Computed values

tetragonal Sc₂MnCuC in P4/mmm was studied in DFT (r2SCAN), where its principal component of the electric field gradient at the scandium site equals -9.38 ×10²¹ V/m², its asymmetry parameter of the electric field gradient at Sc equals 0.14, its Sc quadrupolar coupling constant CQ (absolute value) equals 49.9 MHz, its highest NQR transition frequency for Sc equals 10.7 MHz, its principal component of the electric field gradient at the manganese site equals -17.6 ×10²¹ V/m² and its asymmetry parameter of the electric field gradient at Mn equals 0.00. Within DFT (r2SCAN), tetragonal MnCo₂GaN in P4/mmm is found to have a principal component of the electric field gradient at the manganese site of -9.12 ×10²¹ V/m², an asymmetry parameter of the electric field gradient at Mn of 0.00, a Mn quadrupolar coupling constant CQ (absolute value) of 72.8 MHz, a highest NQR transition frequency for Mn of 21.8 MHz, a principal component of the electric field gradient at the cobalt site of -5.08 ×10²¹ V/m² and an asymmetry parameter of the electric field gradient at Co of 0.52. Within r2SCAN+rVV10, hexagonal SrAgSb in P-62m is found to have a principal component of the electric field gradient at the strontium site of 3.23 ×10²¹ V/m², an asymmetry parameter of the electric field gradient at Sr of 0.13, a Sr quadrupolar coupling constant CQ (absolute value) of 23.8 MHz, a highest NQR transition frequency for Sr of 3.96 MHz and a principal component of the electric field gradient at the silver site of 1.82 ×10²¹ V/m². Within DFT (r2SCAN), cubic Mn₄P₆N₁₂S in I-43m is found to have a principal component of the electric field gradient at the manganese site of -2.60 ×10²¹ V/m², an asymmetry parameter of the electric field gradient at Mn of 0.03, a Mn quadrupolar coupling constant CQ (absolute value) of 20.8 MHz, a highest NQR transition frequency for Mn of 6.23 MHz, a principal component of the electric field gradient at the phosphorus site of -0.99 ×10²¹ V/m² and an asymmetry parameter of the electric field gradient at P of 0.02. Within DFT (r2SCAN), Zr6RuSb2 in P-62m is found to have a principal component of the electric field gradient at the ruthenium site of 16.8 ×10²¹ V/m², an asymmetry parameter of the electric field gradient at Ru of 0.00, a Ru quadrupolar coupling constant CQ (absolute value) of 187 MHz, a highest NQR transition frequency for Ru of 56.0 MHz, a principal component of the electric field gradient at the antimony site of 0.35 ×10²¹ V/m² and an asymmetry parameter of the electric field gradient at Sb of 0.00. triclinic SbCNS₃F₆ in P-1 was studied in r2SCAN+rVV10, where its principal component of the electric field gradient at the nitrogen site equals -7.50 ×10²¹ V/m², its asymmetry parameter of the electric field gradient at N equals 0.19, its N quadrupolar coupling constant CQ (absolute value) equals 3.71 MHz and its highest NQR transition frequency for N equals 2.95 MHz. Within r2SCAN+rVV10, rhombohedral TlBa₃US₆ in R-3c is found to have a principal component of the electric field gradient at the sulfur site of -1.05 ×10²¹ V/m², an asymmetry parameter of the electric field gradient at S of 0.80, a S quadrupolar coupling constant CQ (absolute value) of 1.76 MHz and a highest NQR transition frequency for S of 0.970 MHz. Within r2SCAN+rVV10, BaYTe2F in P4/mmm is found to have a principal component of the electric field gradient at the barium site of 2.29 ×10²¹ V/m², an asymmetry parameter of the electric field gradient at Ba of 0.00, a Ba quadrupolar coupling constant CQ (absolute value) of 13.1 MHz, a highest NQR transition frequency for Ba of 6.54 MHz, a principal component of the electric field gradient at the yttrium site of -8.80 ×10²¹ V/m² and an asymmetry parameter of the electric field gradient at Y of 0.00.